Crystal, Space group, Theory, Superconducting temperature at other mu star (0.10) [K], Superconducting temperature at other mu star (0.16) [K]
Hf2Pd, I4/mmm, PBEsol + spin-orbit coupling, 0.13, 0.00
AuCuSn, "I4/mmm, tetragonal", r2SCAN, 0.73, 0.19
Al2CTa3, "P4132, cubic", r2SCAN, 0.11, 0.00
BIr3Sc, "Pm-3m, cubic", PBEsol + spin-orbit coupling, 0.39, 0.00